{"formula": "SnRhRuTi", "sg": "F-43m, No. 216", "xc": "PET-MAD-S 1.6 (machine-learned potential)", "lowest q = 0 optical phonon frequency ν_opt (minus sign if imaginary) [cm^-1]": 161.6}
{"formula": "Au3Pa", "sg": "Fm-3m, No. 225", "xc": "r2SCAN", "E_f [eV atom⁻¹]": -0.4}
{"formula": "RhCoY4", "sg": "C2/c, No. 15", "xc": "r2SCAN", "elastic tensor component C46 [GPa]": 1.6}
{"formula": "GaRuCr", "sg": "I4mm, No. 107", "xc": "r2SCAN", "ε′(633 nm)": 13, "dielectric loss factor ε″ at 633 nm wavelength": 29}
{"formula": "SbO2", "sg": "Pna21, No. 33", "xc": "r2SCAN", "density-of-states mass of conduction electrons [m_0]": 1.4, "conduction band effective density of states N_c at 300 K [cm^-3]": 3.9e+19, "energy offset of the second conduction band from the first [eV]": 0.00, "hole effective mass m_h* [m_0]": 3.1, "valence band DOS mass [m_0]": 3.1, "300 K effective density of valence-band states N_V [cm^-3]": 1.4e+20}
{"formula": "ScMg2S3", "sg": "P-3m1, No. 164", "xc": "r2SCAN", "wavelength of the reflectance dip [nm]": 620, "dip reflectance [%]": 9}
{"formula": "h-BN", "case": "C_{N}–C_{B} pair", "xc": "r2SCAN", "minimum energy found with respect to the nearest pair for charge 0 and defect–defect distance 2.89 Å [eV]": 1.74, "minimum energy found with respect to the nearest pair for charge 0 and defect–defect distance 3.33 Å [eV]": 2.24}
{"formula": "BaBiBSe4", "sg": "P21/m", "xc": "r2SCAN+rVV10", "density-of-states mass of conduction electrons [m_0]": 1.3, "conduction band effective density of states N_c at 300 K [cm^-3]": 3.9e+19, "energy offset of the second conduction band from the first [eV]": 0.17, "hole effective mass m_h* [m_0]": 0.79, "valence band DOS mass [m_0]": 1.0, "300 K effective density of valence-band states N_V [cm^-3]": 2.6e+19}